DFT results

[HSE06 hybrid DFT] low quartz (O2Si), Mg-on-Si substitution paired with a H interstitial (remark: the host may rearrange around Mg_Si–H_i(+1)): donor level (+1/0) above E_v = 1.56 eV, donor level (+1/0) below E_c = 6.22 eV